Calculated properties

Crystal  Symmetry  System  Method  Remark  Electron effective mass m* [m₀]
CsZnP (cesium zinc phosphide)  P6̄m2  uniaxially strained by -2.4% along [11̄00], zero transverse strain  r2SCAN meta-GGA  doubtful  0.57
HfSnS₃ (hafnium tin sulfide)  Pnma  -  r2SCAN+rVV10  -  0.70